ScGaS₂ (space group R3̄m, no. 166); r2SCAN; unit cell volume (hexagonal axes) 251.9 Å³; number of formula units Z 3; volume per atom 20.99 Å³
ZrS (zirconium monosulfide) (space group P4/nmm, no. 129); r2SCAN; conventional cell volume (Z = 2) 72.04 Å³
TiCo₃Zn₂ (space group P4/mmm, no. 123); r2SCAN; cell volume 70.81 Å³; number of atoms in the cell 6; volume per atom 11.80 Å³
AuAlS₂ (space group R3̄m, no. 166); r2SCAN; cell volume V (hexagonal axes) 232.0 Å³; number of atoms in the cell 12